Calculated properties

GdFeO3 (space group R3c) by derived from displacements and Berry phases for the dielectric response (r2SCAN+U) → mean polar phonon frequency 206 1/cm